Simulation summary

Crystal	Space group	Method	Result
Pt4Ag	I4/m	DFT (PBEsol)	unit cell volume (10 atoms) 152.6 Å³
Zr4CoCu	I422, tetragonal	DFT (PBEsol)	unit cell volume 215.0 Å³; number of atoms in the cell 12
Sn4HgSe5	I4/m	DFT (PBEsol)	conventional cell volume 512.0 Å³; number of atoms in the cell 20; volume per atom 25.60 Å³
LaPaB8	P42/mnm, tetragonal	DFT (PBEsol)	unit cell volume (40 atoms) 415.6 Å³
Er3RhB4	Pmmm	r2SCAN meta-GGA	unit cell volume (Z = 1) 108.9 Å³; volume per atom 13.61 Å³
Rb2FeO4	Pnma, orthorhombic	r2SCAN meta-GGA	cell volume V 510.4 Å³; number of formula units Z 4
Cd2SbAs	P21/c, monoclinic	r²SCAN+rVV10	cell volume V 417.4 Å³; number of formula units Z 4; volume per atom 26.09 Å³
Ru5Pt2Si2Ge2	P3m1, trigonal	r2SCAN meta-GGA	cell volume (Z = 1) 163.4 Å³
ScZrPS6	C2/c	r²SCAN+rVV10	unit cell volume 870.5 Å³; number of atoms in the cell 36; volume per atom 24.18 Å³
LiMnAs	C2, monoclinic	r2SCAN meta-GGA	volume of the conventional unit cell (24 atoms) 437.8 Å³
MnBrCl	P212121, orthorhombic	r²SCAN+U+rVV10	unit cell volume (12 atoms) 291.1 Å³; volume per atom 24.26 Å³
SrB2O(OH)6·2H2O	P-1	r²SCAN+rVV10	unit cell volume 361.7 Å³; number of formula units Z 2